Computed values

When rhombohedral KTiPCl (space group #160) is calculated with PET-OMat-S (machine-learned potential), the unit-cell volume (hexagonal axes) is 280.0 Å³ and the number of atoms in the cell is 12. We ran B3LYP on hexagonal VCo3 (space group #194) and found that its unit-cell volume (24 atoms) is 304.6 Å³. When tetragonal PbZrS2F2 (space group #99) is calculated with SevenNet-0 (machine-learned potential), the unit-cell volume (6 atoms) is 104.7 Å³ and the volume per atom is 17.45 Å³. When LiGe2N3 (space group Cmc21) is calculated with DFT (PBE), the unit-cell volume (24 atoms) is 273.8 Å³. When CaCuPtSi2 (space group I-4m2) is calculated with MS1, the unit-cell volume (Z = 2) is 167.0 Å³. We ran PET-OMat-S (machine-learned potential) on cubic Li3Cu (space group #221) and found that its unit-cell volume is 60.16 Å³ and its number of atoms in the cell is 4. We ran PET-MAD-S 1.6 (machine-learned potential) on tetragonal Ba8Ge2AsP (space group #139) and found that its unit-cell volume is 980.6 Å³ and its number of formula units Z is 2. We ran HSE06 hybrid DFT on BeHg2ZnTe4 (space group R3m) and found that its unit-cell volume (hexagonal axes) is 729.8 Å³ and its number of formula units Z is 3. When cubic ErNbMo4 (space group #216) is calculated with SevenNet-l3i5 (machine-learned potential), the unit-cell volume is 434.5 Å³, the number of formula units Z is 4 and the volume per atom is 18.10 Å³. We ran CHGNet 0.3.0 (machine-learned potential) on tetragonal TiAg3 (space group #139) and found that its unit-cell volume is 141.6 Å³ and its number of formula units Z is 2. We ran r2SCAN meta-GGA on tetragonal TiTaPtAl5 (space group #123) and found that its unit-cell volume (Z = 1) is 124.5 Å³. When cubic W4GaS8 (space group #216) is calculated with PET-MAD-S 1.6 (machine-learned potential), the unit-cell volume (Z = 4) is 922.2 Å³ and the volume per atom is 17.73 Å³. When monoclinic Mg3BiClI2 (space group #6) is calculated with LDA+SOC, the unit-cell volume (7 atoms) is 243.7 Å³. When orthorhombic Li4ZnN2 (space group #71) is calculated with optB86b-vdW, the unit-cell volume is 183.1 Å³ and the number of formula units Z is 2. When monoclinic BiMg2ScMo6O24 (space group #7) is calculated with r2SCAN meta-GGA, the unit-cell volume (Z = 2) is 1163 Å³ and the volume per atom is 17.10 Å³. We ran r2SCAN meta-GGA on cubic Li6O(AsO4)Br (space group #216) and found that its unit-cell volume is 599.0 Å³, its number of formula units Z is 4 and its volume per atom is 11.52 Å³. We ran r2SCAN+D3(BJ) on monoclinic ordered Mg0.75Zn0.25O (space group #8) and found that its unit-cell volume (16 atoms) is 186.6 Å³. We ran vdW-DF2 on orthorhombic YNiGe3 (space group #65) and found that its unit-cell volume (20 atoms) is 404.2 Å³ and its volume per atom is 20.21 Å³. When tetragonal CSi2 (space group #141) is calculated with GFN1-xTB (tight binding), the unit-cell volume is 172.6 Å³ and the number of formula units Z is 4. When La2Co4GeSb3 (space group P-4m2) is calculated with SevenNet-0 (machine-learned potential), the unit-cell volume (Z = 1) is 193.0 Å³. We ran r2SCAN meta-GGA on tetragonal Sc2CF (space group #141) and found that its unit-cell volume (Z = 4) is 204.3 Å³. We ran r2SCAN+rVV10 on monoclinic KScSnS3 (space group #11) and found that its unit-cell volume is 291.4 Å³, its number of atoms in the cell is 12 and its volume per atom is 24.28 Å³. We ran r2SCAN+D3(BJ)-ATM on tetragonal Mg2SSe (space group #115) and found that its unit-cell volume is 96.49 Å³ and its number of formula units Z is 1. When Au2CuAgIn8 (space group I4/mmm) is calculated with BEEF-vdW, the unit-cell volume is 611.9 Å³ and the number of atoms in the cell is 24. When monoclinic Cs4PdPb4 (space group #15) is calculated with r2SCAN meta-GGA, the unit-cell volume is 1599 Å³ and the number of atoms in the cell is 36. We ran r2SCAN+SOC on cubic Ti4BN3 (space group #221) and found that its unit-cell volume (8 atoms) is 78.92 Å³. When monoclinic V5C2 (space group #15) is calculated with OFR2, the unit-cell volume is 294.6 Å³ and the number of atoms in the cell is 28. We ran PET-MAD-S 1.6+D3(BJ) (machine-learned potential) on monoclinic C5H5FAtN (space group #11) and found that its unit-cell volume is 384.4 Å³ and its number of atoms in the cell is 26. When B2 rhodium aluminide is calculated with PET-OMAD-S (machine-learned potential), the unit-cell volume is 26.19 Å³ and the number of formula units Z is 1. When orthorhombic Bi2SO6 (space group #68) is calculated with MACE-MPA-0+D3(BJ) (machine-learned potential), the unit-cell volume is 473.1 Å³ and the number of atoms in the cell is 36. We ran r2SCAN+rVV10 on rhombohedral Tl2PbCr2O8 (space group #166) and found that its unit-cell volume (hexagonal axes, Z = 3) is 602.5 Å³. We ran DFT (PBEsol) on Hf2Ta2C3As (space group P63/mmc) and found that its unit-cell volume (Z = 2) is 208.2 Å³.